Crystal  Symmetry  Theory  Remark  Result
B6FeLi6Mn5O18  Pm, #6  r2SCAN+U  -  field gradient Vzz (Fe) 17.4 ×10²¹ V/m²; field gradient's asymmetry (Fe) 0.51
BaNd2S5Zn  I4/mcm, #140  r2SCAN  -  static dielectric constant 20.3
CaNi2Sb2  I4/mmm, #139  r2SCAN  -  formation energy -0.53 eV/atom
Mo3S2Se2Te2  P3m1, #156  r2SCAN + SOC  The undoped crystal's own electrons and holes change the coefficient by 10 μV/K or more up to 10²⁰ per cm³ at 300 K, up to 10²¹ at 600 K and up to 10²¹ at 900 K, and the second set's often at heavier doping and lower temperature too. Those values hang on the overlap, and on giving electrons and holes the same relaxation time. r2SCAN can close a real gap. HSE06 gives these bands no gap  undoped Seebeck coefficient (300 K) 23 μV/K; undoped Seebeck coefficient (600 K) 10 μV/K; undoped Seebeck coefficient (900 K) -1 μV/K